Simulation summary

r²SCAN run on Nb3V2Cr (Cmmm, No. 65), biaxially strained by +2.4% in the (001) plane finished: longest Nb bond length in the first coordination shell = 3.308 Å, relative change in the (001) interplanar spacing = -2.614 %
HSE06 run on R-niobium pentoxide, -1.2% [001] uniaxial strain finished: longest Nb bond length in the first coordination shell = 2.191 Å, mean transverse strain ε_trans = 0.180 %